orthorhombic Pd14AgTe (Amm2); DFT (r2SCAN); total DOS at the Fermi energy calculated with SOC 1.17 per eV per atom
LiH2I (P21/m), +0.75% biaxial strain in the (001) plane; r2SCAN+D3(BJ); cell volume per atom 19.1 Å³ per atom
CaPuO4 (R-3m); DFT (r2SCAN); cell volume per atom 12.6 Å³ per atom
rhombohedral Ti2CN (R-3m); PBEsol with the coupling to phonons; Sommerfeld coefficient 4.43 mJ/(mol K²)
monoclinic Ag2Mg2TeO6 (C2/m), valence-band holes; r2SCAN with spin–orbit coupling; max. power factor/τ (T = 300 K) 7.8 ×10¹⁰ W/(m K² s); max. power factor/τ (T = 600 K) 18 ×10¹⁰ W/(m K² s); max. power factor/τ (T = 900 K) 27 ×10¹⁰ W/(m K² s)
monoclinic Ca8Rh2Sn (C2/m); DFT (r2SCAN); Fermi-level DOS projected onto Ca 3d orbitals (per eV per Ca atom) 0.42; Fermi-level DOS projected onto Rh 4d orbitals (per eV per Rh atom) 0.21; Fermi-level DOS projected onto Sn 5s orbitals (per eV per Sn atom) 0.017; Fermi-level DOS projected onto Sn 5p orbitals (per eV per Sn atom) 0.50
rhombohedral Rb2Pb(OH)6 (R-3); DFT (r2SCAN); energy above the convex hull 0.0 meV per atom; E_coh 3.62 eV atom⁻¹; density 4.51 g cm⁻³; E_form (SOC) -1.240 eV atom⁻¹
orthorhombic CuMnZrS4 (Imma), Cu_Zr⁰ defect, 28-atom supercell, referenced to the pure elements; GAM (remark: doubtful: it includes the strain energy of another functional's geometry); E_f 4.57 eV
orthorhombic Mn2Al (Cmcm); DFT (r2SCAN); formation energy from the elements -0.20 eV atom⁻¹
tetragonal ZrNi2Ga5 (I4/mmm); DFT (r2SCAN); Fermi-level DOS projected onto Zr 4d orbitals (per eV per Zr atom) 0.60; Fermi-level DOS projected onto Ni 3d orbitals (per eV per Ni atom) 0.46; Fermi-level DOS projected onto Ga 4s orbitals (per eV per Ga atom) 0.026; Fermi-level DOS projected onto Ga 4p orbitals (per eV per Ga atom) 0.15
tetragonal ZrRh2Au (P4/mmm); DFT (r2SCAN); real dielectric function ε1(633 nm) 24; imaginary part of the dielectric constant at a wavelength of 633 nm 32
monoclinic CsPb2BiBr8 (P2/m); r2SCAN shifted to the HSE06 gap with spin–orbit coupling; refractive index in the long-wavelength limit 2.20; ε∞ 4.85; refractive index at a wavelength of 589 nm 2.48; birefringence in the long-wavelength limit 0.149; double refraction for 589 nm light 0.252; optical absorption edge at 1 μm⁻¹ (direct transitions only) 2.35 eV
triclinic C13H17NO2Se (P-1); r2SCAN+rVV10; Bader partial charge averaged over C sites 0.20 e; Bader partial charge averaged over H sites 0.07 e; Bader partial charge averaged over O sites -1.21 e; Bader partial charge averaged over N sites -1.29 e; Bader partial charge averaged over Se sites -0.14 e
Cu3AsS4 (Pmn21); r2SCAN with spin–orbit coupling (remark: The undoped crystal's own electrons and holes change the coefficient by 10 μV/K or more up to 10¹⁸ per cm³ at 300 K, up to 10²⁰ at 600 K and up to 10²⁰ at 900 K, and the second set's often at heavier doping and lower temperature too. Those values, of which some even have their sign reversed, hang on the gap, and on giving electrons and holes the same relaxation time. r2SCAN usually makes a gap too narrow. HSE06 gives these bands a gap of 0.94 eV); Seebeck coefficient along c at zero doping and T = 300 K -236 μV K⁻¹; Seebeck coefficient along c at zero doping and T = 600 K -52 μV K⁻¹; Seebeck coefficient along c at zero doping and T = 900 K 48 μV K⁻¹
orthorhombic Cs11K3 (Immm); DFT (r2SCAN); Cs 5p PDOS per atom integrated over occupied states 6.0; occupied Cs 5p band center relative to the Fermi level -11.30 eV; K 3p PDOS per atom integrated over occupied states 6.0; occupied K 3p band center relative to the Fermi level -16.42 eV
Zr9Mo4Pd (P63/mmc); DFT (r2SCAN); Drude plasma energy ħΩ_p 2.12 eV; root-mean-square Fermi velocity 1.83 ×10⁵ m/s; figure of merit ρ0λ 21.8 ×10⁻¹⁶ Ω m²; smallest principal plasma frequency 2.10 eV; largest intraband plasma frequency 2.13 eV; ρ × λ (best axis) 21.0 ×10⁻¹⁶ Ω m²